First-principles data

FeTi3V2(PO4)6 (space group R3, No. 146) by r2SCAN+U -> K0 134 GPa
SrPtAuZn (space group R3m, No. 160) by MACE-MPA-0 (machine-learned potential) -> K0 62 GPa
Fr2LuInI6 (space group Fm-3m, No. 225) by DFT (PBEsol) -> K0 15 GPa
Sc4P3Se (space group Pm-3m, No. 221) by PET-OMAD-S (machine-learned potential) -> K0 93 GPa
BaCuSiTe3 (space group Pc, No. 7) by r2SCAN+rVV10 -> K0 27 GPa
potassium oxalate (space group Pbam, No. 55) by r2SCAN meta-GGA -> K0 36 GPa
K3NbO2SeS (space group Cm, No. 8) by r2SCAN meta-GGA -> K0 16 GPa
NbCoGe (space group F-43m, No. 216) by r2SCAN meta-GGA -> K0 195 GPa
Ca2Ag3Ga (space group Cm, No. 8) by PET-OMat-S (machine-learned potential) -> K0 48 GPa
Mg4Co (space group I4/m, No. 87) by EAM (force field) -> K0 49 GPa
TiNbSnC (space group P-6m2) by DFT (PBEsol) -> K0 166 GPa
Zr5Te4 (space group I4/m) by r2SCAN meta-GGA -> K0 72 GPa
RuPd4Al5 (space group P4/mmm, No. 123) by r2SCAN meta-GGA -> K0 180 GPa
CrVSe4 (space group P-6m2, No. 187) by r2SCAN+rVV10 -> K0 40 GPa
CaZnGa2Al (space group I-4m2, No. 119) by HISS -> K0 66 GPa
Ga4CO4 (space group Cmc21) by r2SCAN meta-GGA -> K0 123 GPa